Calculated properties

formula, symmetry, functional, calculated band gap [eV]
CuSnTeO6, "C2/c, No. 15", hybrid DFT (HSE06), 3.35